Simulation summary

| Crystal | Space group | System | Method | Maximum distance from Al to its first-shell neighbors [Å] | Volume strain ε_V [%] |
|---|---|---|---|---|---|
| AsAl2BN4 | Cm | at 4 gigapascals | PBEsol | 1.918 | -2.054 |